| Formula | Space group | Method | Result |
|---|---|---|---|
| Cd4ZnTe5 (cadmium zinc telluride) | R3m, rhombohedral | Boltzmann equation in r2SCAN+rVV10 | wave-like tunneling fraction of the lattice thermal conductivity at 300 K from the Boltzmann transport equation with r2SCAN 3.35 %; ratio of maximum to minimum directional lattice thermal conductivity at 300 K from the Boltzmann transport equation with the r2SCAN functional 1.05; worst-direction phonon thermal conductivity kph at 300 K (Boltzmann transport, r2SCAN) 3.54 W/mK; mean relative phonon linewidth at 300 K (BTE, r2SCAN) 2.33 %; mean κ_lat at T = 300 K obtained by solving the phonon Boltzmann equation with r2SCAN force constants 3.66 W/mK |
| Cs2Na2SeTe | P4mm | r2SCAN | calculated band gap 2.57 eV |
| MgS (100) on top of rhombohedral Al2O3 (11-23) | - | r2SCAN+rVV10 with HSE06 band edges | valence band discontinuity ΔEv (positive if higher in MgS) 2.69 eV; conduction band discontinuity ΔEc (positive if higher in MgS) -1.67 eV |
| Mg2PdF8 | C2/m | r2SCAN | energy above the convex hull 70 meV atom⁻¹; atomization energy per atom 4.01 eV/atom; crystal density 4.01 g/cm^3 |